crystal; space group; functional; volume-normalized absorption cross section of a small nanosphere in water (400–700 nm) [μm²/μm³]; volume-normalized absorption cross section of a small nanosphere in water (700–1350 nm) [μm²/μm³]
EuGe; Cmcm; r2SCAN; 11; 7.1